Task: estimate the r²SCAN+rVV10 result for K<sub>2</sub>PuSbTe<sub>4</sub> (No. 10).
Answer: d<sub>NN</sub>(Sb–Te) 3.10 Å, d<sub>NN</sub>(Pu–Te) 3.14 Å and d<sub>NN</sub>(K–Te) 3.48 Å

Q: What does r2SCAN give for Mg<sub>7</sub>Ga<sub>5</sub> (No. 12)?
A: The d<sub>NN</sub>(Mg–Ga) is 2.73 Å and the smallest gallium–gallium separation d<sub>min</sub> is 2.88 Å.

Task: estimate the r²SCAN+rVV10 result for KNaHfCl<sub>6</sub> (No. 163).
Answer: d<sub>NN</sub>(Hf–Cl) 2.46 Å, d<sub>NN</sub>(Na–Cl) 2.76 Å and d<sub>NN</sub>(K–Cl) 3.08 Å

Q: What does r2SCAN give for Sc<sub>2</sub>AlGe (No. 11)?
A: The d<sub>NN</sub>(Al–Ge) is 2.55 Å and the d<sub>NN</sub>(Sc–Ge) is 2.81 Å.

Task: estimate the r2SCAN result for Li<sub>3</sub>MnV<sub>2</sub>S<sub>6</sub> (No. 12).
Answer: d<sub>NN</sub>(V–S) 2.37 Å, d<sub>NN</sub>(Mn–S) 2.39 Å and d<sub>NN</sub>(Li–S) 2.56 Å

Task: estimate the r2SCAN result for MnFeNi<sub>4</sub> (No. 12).
Answer: smallest nickel–nickel separation d<sub>min</sub> 2.44 Å, d<sub>NN</sub>(Fe–Ni) 2.46 Å and d<sub>NN</sub>(Mn–Ni) 2.50 Å

Task: estimate the r²SCAN+rVV10 result for PdSb<sub>2</sub>F<sub>12</sub> (No. 2).
Answer: d<sub>NN</sub>(Sb–F) 1.85 Å and d<sub>NN</sub>(Pd–F) 2.00 Å

Task: estimate the r2SCAN result for Ce<sub>3</sub>CrN<sub>6</sub> (No. 36).
Answer: d<sub>NN</sub>(Cr–N) 1.71 Å and d<sub>NN</sub>(Ce–N) 2.20 Å

Q: What does r²SCAN+rVV10 give for Cs<sub>2</sub>HgCl<sub>2</sub>F<sub>2</sub> (No. 139)?
A: The d<sub>NN</sub>(Hg–F) is 2.43 Å, the d<sub>NN</sub>(Hg–Cl) is 2.50 Å and the d<sub>NN</sub>(Cs–F) is 3.10 Å.

Task: estimate the r²SCAN+U result for BiVSbO<sub>6</sub> (No. 15).
Answer: d<sub>NN</sub>(V–O) 1.89 Å, d<sub>NN</sub>(Sb–O) 1.96 Å and d<sub>NN</sub>(Bi–O) 2.36 Å

Task: estimate the r²SCAN+rVV10 result for Li<sub>2</sub>AgVS<sub>4</sub> (No. 111).
Answer: d<sub>NN</sub>(V–S) 2.17 Å, d<sub>NN</sub>(Li–S) 2.41 Å and d<sub>NN</sub>(Ag–S) 2.50 Å

Task: estimate the r²SCAN+rVV10 result for RbSiTe<sub>3</sub> (No. 2).
Answer: d<sub>NN</sub>(Si–Te) 2.46 Å and d<sub>NN</sub>(Rb–Te) 3.68 Å

Q: What does r²SCAN+rVV10 give for BiSnSe (P3m1)?
A: The d<sub>NN</sub>(Sn–Se) is 2.84 Å and the smallest bismuth–bismuth separation d<sub>min</sub> is 3.03 Å.

Q: What does r2SCAN give for CaRhPd (No. 74)?
A: The smallest rhodium–rhodium separation d<sub>min</sub> is 2.63 Å, the d<sub>NN</sub>(Rh–Pd) is 2.69 Å and the d<sub>NN</sub>(Ca–Pd) is 3.10 Å.

Task: estimate the r2SCAN result for MgMnHfSe<sub>4</sub> (No. 74).
Answer: d<sub>NN</sub>(Mg–Se) 2.53 Å, d<sub>NN</sub>(Hf–Se) 2.66 Å and d<sub>NN</sub>(Mn–Se) 2.66 Å

Q: What does r2SCAN give for IrZn<sub>15</sub> (No. 187)?
A: The smallest zinc–zinc separation d<sub>min</sub> is 2.62 Å and the d<sub>NN</sub>(Ir–Zn) is 2.65 Å.